r2SCAN predicts that hexagonal neodymium(III) hydroxide has a formation energy of -2.1 eV per atom. In experiments on it, the formation enthalpy is -1403.6 kJ/mol.
r2SCAN gives trigonal BaPdRhO6 [P312] a bulk modulus of 96 GPa.
r2SCAN+rVV10 predicts that cubic ScSn3 [Pm-3m] has a bulk modulus of 68 GPa.
r2SCAN+rVV10 gives BaLaAuTeSe2 [Cmcm] (remark: elastically unstable) a density of 6.81 g/cm³.
vdW-DF3-opt1 gives trigonal Au2In2Sb [P-3m1] (biaxial ε∥ = -1%, (0001) plane) (remark: doubtful) a density of states within about 0.2 eV of the Fermi level of 0.377 states/eV per atom.
r2SCAN predicts that ScRu2Al [P4/mmm] has a shear modulus of 79.1 GPa, a Young's modulus of 207 GPa, a Poisson ratio of 0.31, a density of 7.72 g/cm³, a hydrostatic bulk modulus of 182 GPa and a universal anisotropy index of 0.04.
r2SCAN gives cubic MgBe3Se4 [P-43m] a hole mass (harmonic mean over directions) of 0.457 m_e, a highest zone-centre vibration of the computed cell of 540.5 cm⁻¹ and an energy of mixing from MgSe and BeSe in the F-43m structure of 73.28 meV/atom.
r2SCAN gives rhombohedral ScMo6S8 [R-3] a wavelength (dip in reflectance) of 470 nm and a reflectance (dip in reflectance) of 40 %.
r2SCAN gives tetragonal SrAu4Zn2 [I4/mmm] a shear modulus of 20.6 GPa, a Young's modulus of 57.6 GPa, a Poisson ratio of 0.40, a density of 12.5 g/cm³, a hydrostatic bulk modulus of 97.2 GPa and a universal anisotropy index of 1.5.
r2SCAN+U shifted to the HSE06 gap gives orthorhombic ZnMn2F6 [Pnnm] a refractive index at 589 nm (along a) of 1.47, a refractive index at 589 nm (along b) of 1.50 and a refractive index at 589 nm (along c) of 1.49.
r2SCAN+rVV10 gives In3SnBi2 [C2/c] a mean Bader charge (In) of 0.16 e, a mean Bader charge (Sn) of -0.08 e and a mean Bader charge (Bi) of -0.20 e.
OFR2 predicts that trigonal HfZr3Ti3Al [P3m1] has a density of states within about 0.4 eV of the Fermi level of 1.042 states/eV per atom.
r2SCAN predicts that La3Zn3SbSi2O14 [P321] (remark: signs depend on the cell's orientation) has a second-harmonic coefficient (d11) of -2.18 pm/V.
r2SCAN predicts that Ag3Fe(CN)6 [P-31m] has a magnetisation of 0.041 T.
r2SCAN gives trigonal Rb3Na2CuF9 [P-3m1] a quadrupole coupling size (Cu) of 0.392 MHz and a highest NQR line (Cu) of 0.196 MHz.
r2SCAN+rVV10 with HSE06 band edges predicts that S on Sb's site in CdGaSbS [R3m] (in the growth that favours it most) has a formation energy with Fermi level at valence band top (charge +1) of 0.26 eV and a formation energy with Fermi level at valence band top (charge 0) of 1.16 eV.
r2SCAN with HSE06 band edges predicts that C on O's site in Sm(SeO3)Cl [Pnma] (site 4c at 0.25 0.25 0.81, in equilibrium with the phases into which the crystal would decompose) (remark: further charges may be stable) has a formation energy with Fermi level at valence band top (charge +1) of 2.60 eV and a formation energy with Fermi level at valence band top (charge 0) of 5.66 eV.
r2SCAN predicts that tetragonal aluminum trifluoride (AlF3) [P4/nmm] has a hole mass (in the ab plane) of 3.7 m_e and a hole mass (along c) of 19 m_e.
r2SCAN gives orthorhombic bismuth orthovanadate a rms displacement along one axis at 298 K (Bi) of 0.097 Å, a rms displacement along one axis at 298 K (V) of 0.078 Å and a rms displacement along one axis at 298 K (O) of 0.104 Å.
r2SCAN predicts that Cl on O's site next to a vacancy of O in alpha-Al2O3 [R-3c] (remark: the host may rearrange around Cl_O–v_O(-2); a lower state of Cl_O–v_O(-2) may be missing; the host may rearrange around Cl_O(-1)) has a binding energy (positive if they attract) (Cl_O(-1) + v_O(-1) → Cl_O–v_O(-2)) of 2.20 eV.
r2SCAN predicts that ScRu2Sn2 [Pmmn] has a wavelength (dip in reflectance) of 410 nm and a reflectance (dip in reflectance) of 41 %.
r2SCAN predicts that monoclinic AgGaTeS [Cc] (remark: signs depend on the cell's orientation) has a second-harmonic coefficient (d32) of 63.0 pm/V, a second-harmonic coefficient (d31) of -58.2 pm/V, a second-harmonic coefficient (d13) of -37.1 pm/V, a second-harmonic coefficient (d12) of -15.8 pm/V, a second-harmonic coefficient (d11) of -11.3 pm/V and a second-harmonic coefficient (d33) of 5.81 pm/V.
r2SCAN predicts that trigonal Sr3ZnSb2O9 [P-3m1] has an electron density of states mass of 0.24 m_e, an effective density of conduction states at 300 K of 3e+18 per cm³, a distance to the next conduction band of 4.36 eV, a hole mass of 1.8 m_e, a hole density of states mass of 6.4 m_e and an effective density of valence states at 300 K of 4.1e+20 per cm³.
r2SCAN gives monoclinic MnRuSi2 [P21] (remark: the magnetic order is undecided) a net magnetic moment of 0.0 μB per atom.
r2SCAN predicts that orthorhombic CuMnSnS4 [Imma] has a mean phonon frequency (Cu) of 121 cm-1, a mean phonon frequency (Mn) of 177 cm-1, a mean phonon frequency (Sn) of 133 cm-1 and a mean phonon frequency (S) of 244 cm-1.
the study of a defect (r2SCAN, against HSE06's band edges) predicts that interstitial Cl in Ca2MgWO6 [P21/c] has a defect's formation energy in mid-gap, under the growth that favours it of 5.41 eV and a mid-gap cost of interstitial Cl from its element of 4.17 eV.
r2SCAN gives the 155Gd Mössbauer spectrum of monoclinic Gd3Ni19B10 [C2/m] a mean isomer shift against a source in SmPd3 of 0.29 mm/s.
HSE06 gives triclinic C9H6N3O7Tb [P-1] (remark: 4f levels left out) a computed least direct gap of 3.27 eV.
r2SCAN gives tetragonal LaPt2Sb2 [P4/nmm] a states at Fermi level with spin-orbit coupling of 0.32 per eV per atom.
r2SCAN+rVV10 gives monoclinic RbK2Na3Br6 [C2/m] a mean electron effective mass of 0.36 electron masses.
PBEsol gives cubic Zr8V3CrIr4 [Pm-3m] a density of states within about 0.4 eV of the Fermi level of 0.906 states/eV per atom, a spin polarisation near the Fermi level of -43.85 % and a largest spin moment on one atom of 1.470 μB.
SevenNet-l3i5+D3(BJ) (machine-learned potential) gives rhombohedral Zn3S2Se [R3m] (biaxial ε∥ = +3%, (0001) plane) a volume of 21 Å³ per atom.